DFT results

Calculations on NaCl-type HfC with PBE yield an atomic volume of 12.5 Å³ per atom.

Calculations on Mn4Al [P213] with r2SCAN yield an atomic volume of 14.4 Å³ per atom.

Calculations on intermetallic RuCuNb2 [P4/mmm] with MACE-MPA-0 (machine-learned potential) yield an atomic volume of 15.7 Å³ per atom.

Calculations on EuZn2As2 (europium zinc arsenide) [P-3m1] with r2SCAN yield an atomic volume of 21.6 Å³ per atom.